First-principles data

| Formula | Space group | Functional | Remark | Result |
|---|---|---|---|---|
| Al₃Ni₂Nb | P4/mmm | PET-OMat-S (machine-learned potential) | - | unit cell volume 81.55 Å³; number of atoms in the cell 6; volume per atom 13.59 Å³ |
| hcp Re | P6₃/mmc | PBEsol | - | unit cell volume 29.11 Å³; number of atoms in the cell 2 |
| NiPdGeSi | Pm | SevenNet-0 (machine-learned potential) | doubtful: it relaxed to a cell whose proportions differ from the given one's by over 8% | unit cell volume (8 atoms) 114.3 Å³ |
| AlGa₂InO₆ | R3 | SevenNet-l3i5 (machine-learned potential) | - | unit cell volume (hexagonal axes) 314.2 Å³; number of atoms in the cell 30; volume per atom 10.47 Å³ |
| InPdMg₂ | P4/mmm | r2SCAN | - | unit cell volume (Z = 1) 73.92 Å³ |
| ZrSi2N4 | Pm | PET-OMat-S (machine-learned potential) | - | unit cell volume 172.9 Å³; number of atoms in the cell 14; volume per atom 12.35 Å³ |
| SnZnP₂ | P4̄m2 | r2SCAN | - | unit cell volume (4 atoms) 90.20 Å³ |
| Mn₁₁TiZr | Cm | r2SCAN | - | unit cell volume 396.0 Å³; number of atoms in the cell 26 |
| BeHgMgSe3 | Imm2 | PBEsol | - | unit cell volume (Z = 2) 282.4 Å³ |
| C₁₈H₁₂N₂Se₂ | P1̄ | rVV10 | - | unit cell volume 360.2 Å³; number of atoms in the cell 34 |
| Pb₄Au | Fd3̄m | MS2 | - | unit cell volume (40 atoms) 1253 Å³; volume per atom 31.31 Å³ |
| IrHfSb | P4̄2m | r2SCAN | - | unit cell volume 256.3 Å³; number of atoms in the cell 12 |
| RhIr₃Fe₂Ta₂ | Fmmm | PBEsol | - | unit cell volume (32 atoms) 441.7 Å³ |
| Zr₂SSe₃ | P3̄m1 | rVV10 | - | unit cell volume (12 atoms) 301.7 Å³ |
| La₂MgPbO₅ | Immm | PBEsol | - | unit cell volume (18 atoms) 268.4 Å³ |
| PNO | I212121 | PET-OMAD-S (machine-learned potential) | - | unit cell volume (12 atoms) 152.0 Å³ |
| TaBiS₄ | I4₁/a | AM05 | - | unit cell volume (Z = 4) 560.9 Å³; volume per atom 23.37 Å³ |
| NaKSO₄ | Cc | r2SCAN | - | unit cell volume (28 atoms) 434.0 Å³ |
| VTi₂WS₈ | Cmm2 | r2SCAN | - | unit cell volume 451.0 Å³; number of formula units Z 2 |
| ZrSc₅N₄ | C2/m | r2SCAN | - | unit cell volume 282.6 Å³; number of formula units Z 2 |
| MnFeBaP₂ | I4̄m2 | r2SCAN | doubtful: this method may have relaxed the cell to another structure than the given one | unit cell volume 203.5 Å³; number of formula units Z 2 |
| C24H22N2O4 | P-1 | PBEsol+D3 | - | unit cell volume 442.0 Å³; number of atoms in the cell 52 |
| Sn₃AlPt₄La₂ | P4̄m2 | r2SCAN | - | unit cell volume (10 atoms) 219.8 Å³; volume per atom 21.98 Å³ |
| PdPtZr₂ | Amm2 | PBEsol | - | unit cell volume (8 atoms) 148.8 Å³; volume per atom 18.60 Å³ |
| rock-salt SnS | Fm-3m | LDA | - | unit cell volume (8 atoms) 186.2 Å³ |
| NaI | Fm-3m | revPBE+D3(BJ) | - | unit cell volume 258.4 Å³; number of formula units Z 4 |
| Zn₂SSe | P4̄m2 | AM05 | - | unit cell volume 82.99 Å³; number of formula units Z 1; volume per atom 20.75 Å³ |
| Hg2CdZnSe4 | I-42m | HSE06 | - | unit cell volume 441.6 Å³; number of formula units Z 2 |
| RuO2 | Pa-3 | PBEsol | - | unit cell volume 111.8 Å³; number of formula units Z 4 |
| RbHSO₃ | P1̄ | r2SCAN | - | unit cell volume (Z = 2) 178.3 Å³ |
| Al₂PBi | I4̄2d | HSE06 | - | unit cell volume (Z = 4) 406.6 Å³; volume per atom 25.41 Å³ |
| Ga₃Au₄Sb₃ | P3m1 | r2SCAN | - | unit cell volume (Z = 1) 221.1 Å³ |